Calculated properties

According to r2SCAN, Y2Pd3CuGa4 (space group P-4m2) has an ε″ (interband, 0.5 eV) of 100, an ε″ (interband, 0.75 eV) of 48, an ε″ (interband, 1 eV) of 29, an ε″ (interband, 1.25 eV) of 18, an ε″ (interband, 1.5 eV) of 14 and an ε″ (interband, 2 eV) of 8.5.
According to r2SCAN+rVV10, monoclinic ordered Sn₀.₅Ge₀.₅S (space group P2₁/c, No. 14) has a ρ of 4.63 g/cm^3, an energy relative to the most stable decomposition products of 17 meV/atom and an E_coh of 3.82 eV atom⁻¹.
According to r2SCAN+rVV10, triclinic Ti₂SiO₆ (space group P1̄, No. 2) has a formation energy of -3.23 eV atom⁻¹.
At the r2SCAN+rVV10 level, rhombohedral SmRbTe₂ (space group R3̄m, No. 166) shows a mean Rb on-site force constant of 31 N/m, a mean Sm on-site force constant of 92 N/m and a mean Te on-site force constant of 73 N/m.
According to r2SCAN, orthorhombic Rh₃SrO₆ (space group Cmcm, No. 63) (remark: the magnetic order is undecided) has a maximum local magnetic moment of 0.18 μ_B, a magnetisation μ_0M of 0.00 T, a Fermi-level spin polarization magnitude of 0.00 % and an energetic preference for ferromagnetism over the lowest-lying alternative ordering of -1 meV per magnetic atom.
At the r2SCAN+rVV10 level, Ba3AgNbS6 (space group R-3c) shows a stiffness coefficient c11 of 96.9 GPa, a stiffness coefficient c12 of 38.0 GPa, a stiffness coefficient c13 of 31.9 GPa, a stiffness coefficient c33 of 88.2 GPa, a stiffness coefficient c44 of 12.1 GPa and a stiffness coefficient c14 of -3.8 GPa.
According to r2SCAN, hexagonal SnZnSr (space group P6̄m2, No. 187) has a formation energy of -0.58 eV atom⁻¹.
At the r2SCAN with the coupling to phonons level, Cu2TeBr (space group P4mm) shows an electronic heat capacity coefficient γ_el (r2SCAN functional) of 3.92 mJ/(mol K²).
According to r2SCAN, Ca4TiTa3N8 (space group R-3m) has a Ti 3d orbital occupancy per atom of 2.3, a band center ε_3d − E_F of occupied Ti states of -3.92 eV, a Ta 5d orbital occupancy per atom of 2.9, a band center ε_5d − E_F of occupied Ta states of -4.94 eV, a N 2p orbital occupancy per atom of 4.4 and a band center ε_2p − E_F of occupied N states of -4.57 eV.
At the r2SCAN+rVV10+SOC level, rhombohedral Al₃Ga₄P₄As₃ (space group R3m, No. 160) shows a hole effective mass (harmonic mean over directions) of 0.261 m₀.
At the HSE06 level, a vacancy of Hf next to a vacancy of O in HfO2 (space group Pca21) (remark: the host may rearrange around v_Hf–v_O(0); v_Hf(0) can rearrange into a lower defect; the host may rearrange around v_Hf(0); v_Hf can rearrange into a lower defect) shows an E_b for neutral pair from neutral constituents (positive means attraction) of 6.36 eV.
At the PBEsol level, monoclinic Mg₂SrK₂S₄ (space group C2/m, No. 12) (remark: without LO-TO splitting) shows a highest phonon wavenumber at q = 0 (without LO–TO splitting) of 398 cm^-1.
According to r2SCAN+rVV10, C4H5N3I2 (space group P-1) has a stiffness coefficient c45 of -0.4 GPa, a stiffness coefficient c46 of 0.0 GPa and a stiffness coefficient c56 of 0.1 GPa.
At the r2SCAN level, Sr2Ir4GaSn3 (space group P-4m2) shows a volume-normalized absorption cross section of a small nanosphere in water (400–700 nm) of 22 μm²/μm³ and a volume-normalized absorption cross section of a small nanosphere in water (700–1350 nm) of 5.6 μm²/μm³.
At the r2SCAN with HSE06 band edges level, the ZrO₂–HfSr interface (remark: a learned potential made the glass; doubtful) shows a p-type Schottky barrier height of 4.35 eV.
At the r2SCAN level, monoclinic AlGa₂ (space group C2/m, No. 12) shows a stiffness coefficient c44 of 37.4 GPa, a stiffness coefficient c55 of 35.0 GPa, a stiffness coefficient c66 of 22.7 GPa, a stiffness coefficient c15 of -0.8 GPa, a stiffness coefficient c25 of 0.7 GPa and a stiffness coefficient c35 of 0.5 GPa.